DFT results

Compound; Space group; Functional; Remark; Result
C3 P1 Sc4; R-3m, #166; DFT-PBEsol; -; "volume of the conventional unit cell (hexagonal axes) 330.2 Å³; number of atoms in the cell 24; volume per atom 13.76 Å³"
C1 Lu3 Tl1; Pm-3m, #221; SCAN; -; "volume of the conventional unit cell 105.2 Å³; number of atoms in the cell 5; volume per atom 21.05 Å³"
H-form P4O10; -; B3LYP; -; "volume of the conventional unit cell (hexagonal axes) 1591 Å³; number of atoms in the cell 84"
Al1 In2 P3; P3m1, #156; GFN1-xTB (tight binding); -; volume of the conventional unit cell (Z = 1) 147.7 Å³
As1 Au3 S4; Pmn21, #31; DFT-HSE06; doubtful: it relaxed to a cell whose proportions differ from the given one's by over 8%; "volume of the conventional unit cell (Z = 2) 458.1 Å³; volume per atom 28.63 Å³"
Cu1 Ga1 O2; Pna21, #33; DFT-PBE; -; "volume of the conventional unit cell (Z = 4) 197.2 Å³; volume per atom 12.32 Å³"
Au4 Cu8 Ge1; Pmm2, #25; DFT-r2SCAN; -; "volume of the conventional unit cell 187.1 Å³; number of atoms in the cell 13"
Al1 Nb1 Rh2; Fm-3m, #225; MS1; -; "volume of the conventional unit cell 237.6 Å³; number of atoms in the cell 16; volume per atom 14.85 Å³"
ordered Ge1.5Si1.5N4; Pm, #6; WC; -; "volume of the conventional unit cell 162.1 Å³; number of atoms in the cell 14"
As1 La3 P1; C2/m, #12; MACE-MPA-0 (machine-learned potential); -; volume of the conventional unit cell (20 atoms) 659.0 Å³
P15 Sr1; P-1, #2; r2SCAN+rVV10; -; volume of the conventional unit cell (Z = 2) 677.8 Å³
CdZnTe2; P3m1; DFT-PBE; -; volume of the conventional unit cell (4 atoms) 131.3 Å³
Ag1 Al1 O2; P3m1, #156; MACE-MPA-0 (machine-learned potential); -; volume of the conventional unit cell (4 atoms) 51.35 Å³
Y2MoAl3; R-3m; rMS-RPBEl; -; "volume of the conventional unit cell (hexagonal axes) 366.7 Å³; number of formula units Z 3; volume per atom 20.37 Å³"
O7 Se1 W1 Zn2; P21, #4; DFT-HSE06; -; "volume of the conventional unit cell 320.3 Å³; number of atoms in the cell 22; volume per atom 14.56 Å³"
Al1 O6 Pb2 Ta1; Fm-3m, #225; DFT-HSE06; -; "volume of the conventional unit cell 481.2 Å³; number of formula units Z 4; volume per atom 12.03 Å³"
La1 Y1; R3m, #160; DFT-PBE; -; "volume of the conventional unit cell (hexagonal axes) 626.6 Å³; number of formula units Z 9"
O4 Pt1 Rh2; Pm, #6; DFT-r2SCAN; -; "volume of the conventional unit cell (14 atoms) 155.0 Å³; volume per atom 11.07 Å³"
Br1 Cl1 Hf1; R-3m, #166; HSE06+D3; -; "volume of the conventional unit cell (hexagonal axes) 386.8 Å³; number of formula units Z 6"
Cd1 I2; P3m1, #156; r2SCAN+rVV10; -; volume of the conventional unit cell (Z = 5) 538.2 Å³
Co1 H1 O2; P212121, #19; DFT-r2SCAN; -; "volume of the conventional unit cell (16 atoms) 108.6 Å³; volume per atom 6.790 Å³"
Na3 Np1 Pa2 Se6; C2/m, #12; r2SCAN+rVV10; -; "volume of the conventional unit cell 618.2 Å³; number of atoms in the cell 24"
antifluorite Mg2Ge; Fm-3m; PBE+D3(BJ); -; "volume of the conventional unit cell 253.6 Å³; number of atoms in the cell 12"
Al2NP; R3m; DFT-r2SCAN; -; "volume of the conventional unit cell (hexagonal axes) 179.7 Å³; number of formula units Z 3"
Ga1 In2 N5 Y2; R-3m, #166; PET-OMAD-S (machine-learned potential); -; volume of the conventional unit cell (hexagonal axes, 30 atoms) 377.4 Å³
rock-salt KCl; Fm-3m; revPBE; -; volume of the conventional unit cell (8 atoms) 281.3 Å³
Br5 Na2 Pd1; Cmcm, #63; r2SCAN+rVV10; -; volume of the conventional unit cell (Z = 4) 926.4 Å³
Ca2 Cu3 Ge3 Y1; P-62m, #189; DFT-PBE; -; volume of the conventional unit cell (9 atoms) 177.8 Å³
Ag1 Te3; R3m, #160; PET-MAD-S 1.6 (machine-learned potential); -; "volume of the conventional unit cell (hexagonal axes) 339.3 Å³; number of atoms in the cell 12"
B2 IrAl; Pm-3m, #221; DFT-PBE; -; "volume of the conventional unit cell 27.45 Å³; number of formula units Z 1"
Mo2 N3 W1; P-3m1, #164; DFT-r2SCAN; -; volume of the conventional unit cell (Z = 2) 120.6 Å³
Ho8PtCu8Pb7; Fmm2; DFT-r2SCAN; -; "volume of the conventional unit cell (Z = 4) 2080 Å³; volume per atom 21.67 Å³"